Simulation summary

At the r2SCAN+rVV10 with HSE06 band edges level, I substituting for Te in Ga2 In1 Te3 in C2/m, No. 12 (4i site at (0.47, 0, 0.68), under the growth conditions most favorable for the defect) shows a formation energy with Fermi level in mid gap of 0.78 eV.
According to r2SCAN with HSE06 band edges, Cl substituting for O in ordered Mg0.75Zn0.25O in P-43m, No. 215 (at the chemical potential limit most favorable to the defect) (remark: further charges may be stable) has a formation energy with Fermi level in mid gap of 0.41 eV.
According to r2SCAN+rVV10 with HSE06 band edges, Te on Pb's site in rock-salt PbTe in Fm-3m (in the growth that favours it most) (remark: further charges may be stable) has a formation energy with Fermi level in mid gap of 1.05 eV.
According to r2SCAN with HSE06 band edges, F substituting for O in triclinic La2W2O9 (2i site at (0.23, 0.82, 0.09), under the growth conditions most favorable for the defect) (remark: further charges may be stable) has a formation energy with Fermi level in mid gap of -0.68 eV.
At the r2SCAN with HSE06 band edges level, an O-site vacancy in TlHCO2 in Pnna, No. 52 (chemical potentials set by the host's decomposition products) shows a formation energy with Fermi level in mid gap of 2.68 eV.
According to r2SCAN+rVV10 with HSE06 band edges, Hf substituting for Nb in K3 Nb1 Se4 in Pnma, No. 62 (at the chemical potential limit most favorable to the defect) (remark: further charges may be stable) has a formation energy with Fermi level in mid gap of 0.24 eV.
According to r2SCAN with HSE06 band edges, interstitial H in TaVO5 in P21/c (in the growth that favours it most) (remark: further charges may be stable) has a formation energy with Fermi level in mid gap of -0.71 eV.
At the r2SCAN with HSE06 band edges level, F substituting for O in delafossite CuGaO2 in R-3m, No. 166 (at the chemical potential limit most favorable to the defect) shows a formation energy with Fermi level in mid gap of 1.50 eV.
According to r2SCAN with HSE06 band edges, N substituting for O in Al1 Ba1 F1 O4 Sr2 in I4/mcm, No. 140 (at the chemical potential limit most favorable to the defect) has a formation energy with Fermi level in mid gap of 1.15 eV.
According to r2SCAN+rVV10 with HSE06 band edges, a C-site vacancy in C9H6CrO3 in P21/m, No. 11 (Wyckoff position 4f (0.11, 0.12, 0.74), chemical potentials set by the host's decomposition products) (remark: further charges may be stable) has a formation energy with Fermi level in mid gap of 0.83 eV.
At the r2SCAN with HSE06 band edges level, an As-site vacancy in As4 Ge1 Na8 in Fd-3m, No. 227 (at the chemical potential limit most favorable to the defect) shows a formation energy with Fermi level in mid gap of 0.87 eV.
According to r2SCAN with HSE06 band edges, Al substituting for Zn in ordered Mg0.8Zn0.2O in C2/m, No. 12 (at the chemical potential limit most favorable to the defect) has a formation energy with Fermi level in mid gap of -0.03 eV.